First-principles data

According to DFT-PBEsol, trigonal WSiN2 [P3m1] has a minimum optical phonon frequency ω_min at the Γ point (imaginary modes negative) of 192.3 cm-1. At the r2SCAN+rVV10 level, trigonal Cs3LiAg2Te3 [P3m1] shows a mean atomic volume of 36.8 Å³/atom. According to GFN1-xTB (tight binding), zinc-blende indium(III) phosphide (-1% biaxial strain in the (001) plane) has a minimum optical phonon frequency ω_min at the Γ point (imaginary modes negative) of 336.6 cm-1. According to HSEsol, hexagonal RbZnP [P63/mmc] has a magnetic moment of 0.00 Bohr magnetons per atom. According to PET-OMAD-S (machine-learned potential), cubic aluminum [Fm-3m] (at 10 GPa) has a compression modulus of 120 GPa. When Al (Fm-3m) at ambient pressure is measured, the bulk modulus is 70 GPa (typical value). According to DFT-PBE, hexagonal PuSc2B2 [P-6m2] has a magnetic moment of 0.00 Bohr magnetons per atom. At the a fit to the RPA's screening (on r2SCAN's bands) level, monoclinic lithium tetrahydroberyllate [P21/c] shows a range-separation parameter μ of 1.18 Å⁻¹. At the DFT-HSE06 level, tetragonal Cu2ScInS4 [I-42m] shows a computed Eg of 2.19 eV. According to r2SCAN, from the optical spectrum, V-phase Sc2AlSi2 has a ħω_p (Drude) of 3.36 eV. At the DFT-PBE level, HfZrN2 [I41/amd] shows a lattice constant a of 4.567 Å and a length of lattice vector c of 9.129 Å. According to r2SCAN+D3(BJ), zinc-blende silicon carbide has a computed smallest valence-to-conduction band gap at the same k-point of 5.074 eV. Experiment gives it a smallest direct gap of 6.0 eV (3C, 298 K). At the HSE06+D3 level, monoclinic tungsten dibromide dioxide [Cc] shows a magnetic moment of 0.00 Bohr magnetons per atom. At the r2SCAN with spin-orbit coupling in second variation level, TlMnCl3 [P4/mbm] shows a magnetic anisotropy energy density K calculated with the r²SCAN functional of 0.01 MJ/m³, a magnetocrystalline anisotropy energy per magnetic atom (r2SCAN) of 0.007 meV and an orbital moment mL of the most magnetic atom calculated with r²SCAN of 0.002 μB. At the DFT-PBEsol level, orthorhombic IrZnGa [Fdd2] shows a density of 13.14 g/cm³ and a DOS at the Fermi level of 0.10 per eV per atom. At the PET-OMat-S (machine-learned potential) level, hexagonal TiWAlC [P63mc] shows a G_VRH of 112.7 GPa, a polycrystalline Young's modulus (Hill) of 277.9 GPa, a stiffness matrix element C11 of 307.3 GPa, a stiffness matrix element C12 of 105.4 GPa, a stiffness matrix element C13 of 100.3 GPa and a stiffness matrix element C33 of 330.9 GPa. According to r2SCAN+U, triclinic CrTc3O6 [P1] has a shear modulus μ of 100 GPa and a Young's modulus of elasticity of 262 GPa.